DFT results

formula  symmetry  method  formation enthalpy [eV atom⁻¹]
Mn3Rh4V  Pmmm  r2SCAN meta-GGA  -0.46